According to HSE06+D3, MgGa2Te4 [R-3m] has a volume of the conventional unit cell (hexagonal axes, Z = 3) of 648.8 Å³. At the PBEsol level, Cu2CdGeS3Se [Cm] shows a volume of the conventional unit cell (16 atoms) of 321.7 Å³ and a volume per atom of 20.11 Å³. At the PBEsol level, La4Ni5PtMn2Si8 [I-42m] shows a volume of the conventional unit cell (40 atoms) of 644.0 Å³. According to PBEsol, K3Rb3H4F2 [C2] has a volume of the conventional unit cell of 541.7 Å³, a number of formula units Z of 2 and a volume per atom of 22.57 Å³. At the r²SCAN level, LiZnTi4O8 [F-43m] shows a volume of the conventional unit cell of 596.4 Å³ and a number of formula units Z of 4. According to r2SCAN+rVV10, InAsS4 [P2/m] has a volume of the conventional unit cell (6 atoms) of 127.6 Å³ and a volume per atom of 21.27 Å³. According to HSEsol, monoclinic germanium monophosphide [C2/m] has a volume of the conventional unit cell (Z = 12) of 514.6 Å³. According to PBEsol, Li4H8O4Br3Cl [Pm] has a volume of the conventional unit cell (20 atoms) of 237.2 Å³ and a volume per atom of 11.86 Å³. According to r2SCAN+rVV10, Tl2MgNpSe4 [P2/m] has a volume of the conventional unit cell of 219.4 Å³ and a number of formula units Z of 1. At the PBEsol level, NiAs-type palladium monoantimonide shows a volume of the conventional unit cell of 80.53 Å³ and a number of formula units Z of 2. According to r²SCAN, TiNbO4 [I-4m2] has a volume of the conventional unit cell (12 atoms) of 148.8 Å³ and a volume per atom of 12.40 Å³. At the PET-MAD-S 1.6 (machine-learned potential) level, HfTiGe2O8 [Cmm2] shows a volume of the conventional unit cell of 249.2 Å³, a number of formula units Z of 2 and a volume per atom of 10.38 Å³. At the SCAN level, cubic perovskite CsCaF3 [Pm-3m] shows a volume of the conventional unit cell (Z = 1) of 91.27 Å³. At the r²SCAN level, Mg3Co4Ge3 [Cm] shows a volume of the conventional unit cell (60 atoms) of 847.2 Å³ and a volume per atom of 14.12 Å³. According to PBE, CO2 [Fd-3m] has a volume of the conventional unit cell of 258.4 Å³, a number of formula units Z of 8 and a volume per atom of 10.77 Å³. At the PBEsol level, HfNbTi2O8 [Cmm2] shows a volume of the conventional unit cell of 269.7 Å³ and a number of atoms in the cell of 24.